Within DFT (PBEsol), cubic Cs2SiF6 (space group Fm-3m) is found to have a cell volume V of 691.1 Å³, a number of formula units Z of 4 and a volume per atom of 19.20 Å³. La2GeBr2 (space group R-3m) was studied in r2SCAN+rVV10, where its cell volume V (hexagonal axes, Z = 3) equals 502.0 Å³. Ga2AlN3 (space group I-4m2) was studied in DFT (PBEsol), where its cell volume V equals 132.8 Å³ and its number of formula units Z equals 2. monoclinic Ga2GeSiO7 (space group Cm) was studied in SevenNet-0+D3(BJ) (machine-learned potential), where its cell volume V (Z = 2) equals 241.7 Å³. MgPb5Se3Te3 (space group P3m1) was studied in PET-OMat-S (machine-learned potential), where its cell volume V (Z = 1) equals 483.0 Å³. orthorhombic KPd5Sb3 (space group Cmcm) was studied in r2SCAN meta-GGA, where its cell volume V (36 atoms) equals 772.2 Å³. Within r2SCAN meta-GGA, orthorhombic Ca2RuNbO7 (space group Ima2) is found to have a cell volume V of 554.0 Å³ and a number of atoms in the cell of 44. Within PBE+D3(BJ), tetragonal AgCu2N (space group P4/mmm) is found to have a cell volume V of 61.92 Å³ and a number of formula units Z of 1. Within r2SCAN+U, K4CuV5O15Cl (space group P4) is found to have a cell volume V of 428.0 Å³ and a number of formula units Z of 1. Within DFT-LDA, tetragonal Mo2Si (space group I4/mcm) is found to have a cell volume V of 167.7 Å³ and a number of formula units Z of 4. Within r2SCAN meta-GGA, beta-Zn2V2O7 (space group C2/m) is found to have a cell volume V (Z = 2) of 266.0 Å³ and a volume per atom of 12.09 Å³. tetragonal HfTiSi2 (space group P4/mmm) was studied in DFT-LDA, where its cell volume V equals 68.13 Å³, its number of formula units Z equals 1 and its volume per atom equals 17.03 Å³. Within r2SCAN meta-GGA, trigonal Lu2HfN3 (space group P-3m1) is found to have a cell volume V (6 atoms) of 75.44 Å³. orthorhombic Sn4C3Ge (space group Amm2) was studied in rev-vdW-DF2, where its cell volume V (16 atoms) equals 318.4 Å³. tetragonal TiCo8 (space group I4/mmm) was studied in EAM (force field), where its cell volume V (Z = 2) equals 212.7 Å³. Within DFT (PBEsol), Ir4Cu (space group I4/m) is found to have a cell volume V of 136.0 Å³ and a number of formula units Z of 2. Bi16Ti14RuWO56 (space group C2) was studied in r2SCAN meta-GGA, where its cell volume V (176 atoms) equals 2295 Å³. Within DFT (PBEsol), Cs2K3AgO2Te (space group P-4m2) is found to have a cell volume V (Z = 1) of 299.1 Å³. Within DFT (PBEsol), orthorhombic ZnHg2TeSe2 (space group Cmc21) is found to have a cell volume V (Z = 4) of 682.1 Å³ and a volume per atom of 28.42 Å³. hexagonal NaBeAs (space group P63/mmc) was studied in DFT (PBEsol), where its cell volume V (Z = 2) equals 109.3 Å³. Within PET-MAD-S 1.6+D3(BJ) (machine-learned potential), In3Ga2As2Sb3 (space group R3m) is found to have a cell volume V (hexagonal axes) of 882.2 Å³, a number of formula units Z of 3 and a volume per atom of 29.41 Å³. Within EAM (force field), rhombohedral Co3PtCu3 (space group R3m) is found to have a cell volume V (hexagonal axes, 21 atoms) of 250.3 Å³ and a volume per atom of 11.92 Å³. Within MS0, MgNi (space group R-3m) is found to have a cell volume V (hexagonal axes) of 255.6 Å³ and a number of formula units Z of 9. Within vdW-DF3-opt2, tetragonal CoGe2 (space group I4/mcm) is found to have a cell volume V (12 atoms) of 162.9 Å³ and a volume per atom of 13.57 Å³.